Calculated properties

According to the RPA on formation and cohesion (on r2SCAN's orbitals), delafossite CuCoO₂ has a cohesive energy by the RPA of 4.15 eV per atom. According to the RPA on formation and cohesion (on r2SCAN's orbitals), Pd6Tl2B (space group P4/mmm) has a cohesive energy by the RPA of 3.77 eV per atom and a formation energy by the RPA of -0.28 eV per atom. At the the RPA on formation and cohesion (on r2SCAN's orbitals) level, CaPd₅ (space group P6/mmm) shows a cohesive energy by the RPA of 3.57 eV per atom and a formation energy by the RPA of -0.337 eV per atom. According to the RPA on formation and cohesion (on r2SCAN's orbitals), ZrTaP (space group Pnma) has a cohesive energy by the RPA of 6.88 eV per atom. According to the RPA on formation and cohesion (on r2SCAN's orbitals), ScNi₄Sn (space group F4̄3m) has a cohesive energy by the RPA of 4.45 eV per atom. At the the RPA on formation and cohesion (on r2SCAN's orbitals) level, LiY6S8 (space group Fm-3m) shows a cohesive energy by the RPA of 5.52 eV per atom and a formation energy by the RPA of -2.26 eV per atom.